Computed values

Q: What does DFT-r2SCAN give for AuCuPd5RuSc8 (P4/nmm, no. 129)?
A: The incompressibility is 118 GPa.

Task: estimate the MACE-MPA-0 (machine-learned potential) result for AgLaSi (I41md, no. 109).
Answer: elastic stiffness coefficient c44 29.74 GPa, Poisson's ratio (Hill) 0.288, polycrystalline P-wave velocity 4.032 km/s, S-wave velocity of the polycrystalline material 2.200 km/s and Debye characteristic temperature from elastic data 252.7 K

Task: estimate the r2SCAN+rVV10 result for BiIn3S4 (Cc).
Answer: second-order elastic constant C46 -2.5 GPa

Task: estimate the r2SCAN+rVV10 result for Zn2MgK2Se4 (C2/m, no. 12).
Answer: rms vibrational amplitude of K in the a direction at 298 K 0.143 Å, b-axis RMS displacement of K at 298 K 0.143 Å, rms displacement of K along c at 298 K 0.144 Å, rms vibrational amplitude of Mg in the a direction at 298 K 0.211 Å, b-axis RMS displacement of Mg at 298 K 0.106 Å and rms displacement of Mg along c at 298 K 0.121 Å

Task: estimate the DFT-r2SCAN result for InI3O9 (P63, no. 173) (at 300 K).
Answer: lattice heat conductivity 0.93 W/mK, monoisotopic lattice thermal conductivity 0.93 W/mK, κL at 100 nm grain size 0.82 W/mK, lattice component of thermal diffusivity 0.47 mm²/s, volumetric heat capacity at constant volume 1.96 MJ/(m³ K) and heat-capacity-weighted mean anharmonic linewidth relative to frequency (%) 3.1

Q: What does DFT-r2SCAN give for Na2NpMoO6 (P21/c)?
A: The computed lowest direct bandgap is 0.56 eV and the computed Eg^SOC is 0.44 eV.

Task: estimate the DFT-r2SCAN result for Al3Cu3Ir2 (P-62m, no. 189).
Answer: crystallographic density Dx 9.888 g/cm3, average distance from each atom to its closest neighbor 2.503 Å, unit cell dimension a 6.708 Å, lattice parameter c 2.827 Å and average Ir-site bond length (11 nearest neighbors) 2.624 Å

Task: estimate the DFT-r2SCAN result for a (001) slab of Cu5Na5O6F2 (P21/m, no. 11) (slab: large).
Answer: r²SCAN adsorption energy of O 2.71 eV, OOH adsorption energy (r2SCAN) 4.19 eV and ΔE(O*) − ΔE(OOH*) computed with r2SCAN -1.48 eV

Q: What does DFT-r2SCAN give for L12 TiCo3 (Pm-3m) (remark: doubtful)?
A: The frequency of the lowest Γ-point optical mode (negative values denote imaginary frequencies) is 184.6 cm^-1.

Task: estimate the r2SCAN+U result for Fe11TiO16 (Pnnm).
Answer: nearest-neighbour Fe–O distance 1.87 Å and nearest-neighbour Ti–O distance 1.97 Å

Task: estimate the DFT-r2SCAN result for Bi3Sn3Sc10 (P-62m, no. 189).
Answer: EFG Vzz (Sn) 12.0 ×10²¹ V/m², electric field gradient asymmetry η at the tin nucleus 0.43, EFG Vzz (Bi) 23.9 ×10²¹ V/m², electric field gradient asymmetry η at the bismuth nucleus 0.25, magnitude of e²qQ/h at the Bi site 244 MHz and highest zero-field quadrupole resonance frequency of the Bi nuclei 40.4 MHz

Q: What does DFT-r2SCAN give for B2 CoHf?
A: The logarithmic derivative of the magnetic moment with respect to volume is 1.60 and the bulk modulus (K) is 150 GPa.

Q: What does DFT-r2SCAN give for Y5PtGa2 (Pbam)?
A: The ωp is 1.90 eV, the vF,rms is 2.41 ×10⁵ m/s, the ρλ is 34.8 ×10⁻¹⁶ Ω m², the minimum plasma energy ħω_p is 1.25 eV, the ħω_p (max) is 2.35 eV and the ρλ product along the best axis is 24.9 ×10⁻¹⁶ Ω m².

Q: What does PET-OMat-S+D3(BJ) (machine-learned potential) give for NaCuHgSiS4 (I-4)?
A: The frequency of the lowest Γ-point optical mode (negative values denote imaginary frequencies) is 37.83 cm^-1.

Q: What does DFT-r2SCAN give for Zn6AgCu (P4/mmm, no. 123)?
A: The Cu 3d partial density of states at the Fermi level per eV per Cu atom is 0.049, the Ag 4d partial density of states at the Fermi level per eV per Ag atom is 0.026 and the Zn 3d partial density of states at the Fermi level per eV per Zn atom is 0.004.

Task: estimate the r2SCAN+rVV10 result for Ba3AsBr2 (Immm, no. 71).
Answer: electron occupation of the 5p subshell per barium atom 5.9, occupied Ba 5p band centre relative to EF -14.83 eV, electron occupation of the 4s subshell per arsenic atom 1.8, occupied As 4s band centre relative to EF -10.13 eV, electron occupation of the 4p subshell per arsenic atom 5.0 and occupied As 4p band centre relative to EF -2.23 eV

Q: What does DFT-r2SCAN give for Ga5Zn2 (R-3m, no. 166)?
A: The interband part of Im ε(ω) at a photon energy of 0.5 eV is 161, the interband part of Im ε(ω) at a photon energy of 0.75 eV is 88, the interband part of Im ε(ω) at a photon energy of 1 eV is 73, the interband part of Im ε(ω) at a photon energy of 1.25 eV is 47, the interband part of Im ε(ω) at a photon energy of 1.5 eV is 34 and the interband part of Im ε(ω) at a photon energy of 2 eV is 17.

Q: What does r2SCAN+rVV10 give for Sr5As4 (Cmce)?
A: The average volume per atom is 29.6 Å³ per atom.

Task: estimate the r2SCAN+rVV10 result for a dilute Mn solute in orthorhombic WTe2 (remark: it replaces W).
Answer: dissolution enthalpy under solute-saturated conditions 0.90 eV, volume change of the host lattice -0.1 Å³ per solute atom and μ_solute 2.7 μ_B

Task: estimate the DFT-r2SCAN result for ScB4 (P4/mbm, no. 127).
Answer: mean Sc on-site force constant 76 N/m and mean B on-site force constant 356 N/m

Task: estimate the DFT-r2SCAN result for PdRh6Mn (P4/mmm, no. 123).
Answer: net magnetic moment μ 0.00 Bohr magnetons per atom

Q: What does DFT-r2SCAN give for AuRh6Hf5 (Immm, no. 71)?
A: The formation energy is -0.89 eV atom⁻¹.

Q: What does DFT-r2SCAN give for VGaO4 (Immm, no. 71)?
A: The net magnetic moment μ is 0.00 Bohr magnetons per atom.

Task: estimate the r2SCAN+rVV10 result for the 237Np Mössbauer spectrum of NpPb2Cs3S6 (C2/m, no. 12).
Answer: Np Mössbauer shift δ (w.r.t. NpAl2) -19 mm/s